First-principles data

According to PBEsol+DMFT, Co2AgCu (R-3m) has a linear specific heat coefficient γ of 119.76 mJ/(mol K²). At the PBEsol+DMFT level, CrFe$_5$Al$_4$ (P4/mmm, tetragonal) (ε_[001] = +0.75%, uniaxial) shows a linear specific heat coefficient γ of 47.97 mJ/(mol K²).